Calculated properties

formula & symmetry & method & volume per atom [Å³ per atom] \\
\hline
Li$_{3}$Cu$_{3}$Ga$_{2}$ & R3m & DFT (r2SCAN) & 12.7 \\
NdCoAl4 & Pmma & DFT (r2SCAN) & 17.5 \\